DFT-r2SCAN predicts that SnGeSi₄ (R-3m) has a net magnetisation of 0.00 μB per formula unit.
DFT-r2SCAN predicts that Tl₂PaW₃O₁₂ (R-3m) has a total spin moment per formula unit of 0.00 μB.
PBEsol+SOC gives MnSiAl₂ (I4/mmm) (remark: another spin order may be lower) a magnetic moment of 2.26 μB/formula unit.
DFT-PBEsol predicts that CrOs₃Al₂ (Cmmm) (remark: another spin order may be lower) has a total spin moment of 0.75 μB per formula unit.
r²SCAN+U gives Cs₂NaMo₃F₁₂ (R-3m) a total spin moment per formula unit of 9.0 μB.
HSE06+D3 predicts that BaSn₂Br₆ (P-31m) has a net magnetisation of 0.00 μB per formula unit.
r²SCAN+U gives CaFeF₅ (P2₁/c) a net magnetic moment per f.u. of 0.00 Bohr magnetons.
DFT-PBEsol gives LiRuCuSi (F-43m) a magnetic moment of 0.00 μB/formula unit.
r²SCAN+U predicts that Rb₂GeO₃ (P-1) has a magnetic moment of 0.00 μB/formula unit.
DFT-r2SCAN gives Ge3Te4 (C2/m) a total spin moment of 0.00 μB/formula unit.
DFT-r2SCAN predicts that ScMn₆GaGe₅ (P-6m2) has a magnetic moment of 0.00 μB/formula unit.
DFT-r2SCAN gives AgZnAsO4 (P63) a total spin moment of 0.00 μB/formula unit.
r²SCAN+D4 gives BiSbS₃ (Pnma) a total magnetic moment per formula unit of 0.00 μB.
rMS-RPBEl predicts that Ba₃ScTi₂O₉ (P-3m1) has a magnetic moment of 0.00 μB/formula unit.
DFT-r2SCAN gives MnPd₃PtNi₃ (P-4m2) (remark: doubtful; another spin order may be lower) a total spin moment of 7.27 μB/formula unit.
N12 gives TiCoIrPt (P4₂22) (remark: another spin order may be lower) a net magnetisation of 1.44 μB per formula unit.
r²SCAN+rVV10 gives BaCS₃ (R3m) a net moment of 0.00 μB/formula unit.
DFT-r2SCAN gives Zr₂TiN₄ (Pna2₁) a net magnetic moment of 0.00 μB/formula unit.
DFT-r2SCAN predicts that CuInO (P3) has a total spin moment of 0.00 μB per formula unit.
DFT-r2SCAN gives Na₄Al₃Si₃O₁₂Br (P-43n) a total spin moment of 0.00 μB/formula unit.
DFT-r2SCAN predicts that Ti₅VN₃ (Cmmm) has a net moment of 0.00 μB/formula unit.
PW91 gives CdCu₃O₄ (P3m1) a magnetic moment of 0.27 μB/formula unit.
DFT-r2SCAN gives Fe3Ni3B2 (P21) a total spin moment per formula unit of 8.30 μB.
DFT-r2SCAN gives Y₃Pd₂₀Ge₆ (Fm-3m) a total spin moment of 0.00 μB per formula unit.
DFT-r2SCAN gives RbZnMnF6 (Imma) a net magnetic moment of 0.00 μB/formula unit.
DFT-r2SCAN predicts that Nb₂CdC (P6₃/mmc) has a total magnetic moment of 0.00 μB per formula unit.
DFT-r2SCAN predicts that Ni₆Cd₂TlSn₂ (P-3m1) has a net moment per formula unit of 0.00 μB.
DFT-r2SCAN predicts that HoFeRu (Imma) (remark: 4f moments left out) has a magnetic moment of 2.74 μB/formula unit.
r²SCAN+rVV10 gives ZnAu₂BrCl₃ (Ima2) a total spin moment of 0.00 μB/formula unit.
r²SCAN+rVV10 predicts that Cs2LiMnF6 (Fm-3m) (remark: another spin order may be lower) has a total spin moment of 4.0 μB/formula unit.
r²SCAN+rVV10 gives Sr₂MnSnO₆ (I4/m) (remark: other calculations of this phase find no net moment) a net magnetic moment per f.u. of 3.0 Bohr magnetons.
DFT-r2SCAN gives NaLuF₄ (P4/mmm) a magnetic moment per formula unit of 0.00 μB.